Computed values

r²SCAN+rVV10 gives Rb2VAs2 (Ibam) a valence-band separation E_v1 − E_v2 within the VBM spin channel of 0.10 eV.